Calculated properties

Ba1 Te5 Yb4 in R-3m by r²SCAN+rVV10 => unit cell volume (hexagonal axes, 30 atoms) 974.4 Å³
Pd3 Pt1 Si4 Zn2 in C2 by r2SCAN => unit cell volume 320.1 Å³, number of atoms in the cell 20